| crystal | space group | functional | result | experiment |
|---|---|---|---|---|
| Sr2Pd3Bi | R-3m | r2SCAN meta-GGA | energy above hull 96 meV/atom; cohesive energy 3.68 eV/atom; states at Fermi level 0.35 per eV per atom; unenhanced Sommerfeld coefficient 4.92 mJ/(mol K²); density 8.52 g/cm³; formation energy with spin-orbit coupling -0.624 eV/atom | - |
| BaAu3Sn | P4/nmm | r2SCAN meta-GGA | energy above hull 13 meV/atom; cohesive energy 3.70 eV/atom; states at Fermi level 0.47 per eV per atom; unenhanced Sommerfeld coefficient 5.55 mJ/(mol K²); density 10.93 g/cm³; formation energy with spin-orbit coupling -0.576 eV/atom | - |
| Zr4IrCu | Cmmm | r2SCAN meta-GGA | energy above hull 25 meV/atom; cohesive energy 6.05 eV/atom; states at Fermi level 0.44 per eV per atom; unenhanced Sommerfeld coefficient 6.24 mJ/(mol K²); density 8.89 g/cm³; formation energy with spin-orbit coupling -0.419 eV/atom | - |
| Eu3Bi4S9 | Pnma | r2SCAN+rVV10 | energy above hull 39 meV/atom; cohesive energy 4.02 eV/atom; states at Fermi level 0.61 per eV per atom; unenhanced Sommerfeld coefficient 23.2 mJ/(mol K²); density 6.53 g/cm³; formation energy with spin-orbit coupling -1.146 eV/atom | - |
| Fe3Rh13 | Amm2 | r2SCAN meta-GGA | energy above hull 32 meV/atom; cohesive energy 5.36 eV/atom; states at Fermi level 1.03 per eV per atom; unenhanced Sommerfeld coefficient 39.0 mJ/(mol K²); density 11.54 g/cm³ | - |
| Pd3SnSb | Cm | r2SCAN meta-GGA | energy above hull 78 meV/atom; cohesive energy 4.03 eV/atom; states at Fermi level 0.36 per eV per atom; unenhanced Sommerfeld coefficient 4.25 mJ/(mol K²); density 9.72 g/cm³; formation energy with spin-orbit coupling -0.403 eV/atom | - |
| BaCdBi2 | I4/mmm | r2SCAN+rVV10 | energy above hull 0.0 meV/atom; cohesive energy 2.83 eV/atom; states at Fermi level 0.16 per eV per atom; unenhanced Sommerfeld coefficient 1.48 mJ/(mol K²); density 8.29 g/cm³; formation energy with spin-orbit coupling -0.668 eV/atom | density 8.27 g/cm³ (SrZnBi2 type, single crystal, X-ray density, X-ray diffraction) |
| Cu2GaS3 | Imm2 | r2SCAN meta-GGA | energy above hull 0.0 meV/atom; cohesive energy 3.83 eV/atom; states at Fermi level 0.51 per eV per atom; unenhanced Sommerfeld coefficient 7.20 mJ/(mol K²); density 4.46 g/cm³ | - |